First-principles data

With r²SCAN, we obtain for the cubic LiTmCu4 (1 0 0) surface in F-43m (remark: on (100), with the saddle 0.86 eV below the gas) a barrier to splitting gaseous H2O in r2SCAN of 0.00 eV.